First-principles data

* cubic Be3CrN4 (P-43m, no. 215), start: r²SCAN: G0W0@r2SCAN lowest direct QP gap from one-shot GW starting from r2SCAN 3.08 eV, r2SCAN-based G0W0 direct–fundamental gap difference 0.17 eV
* orthorhombic YbBeCl4 (Pnna, no. 52), start: r²SCAN: G0W0@r2SCAN lowest direct QP gap from one-shot GW starting from r2SCAN 3.20 eV, r2SCAN-based G0W0 direct–fundamental gap difference 0.03 eV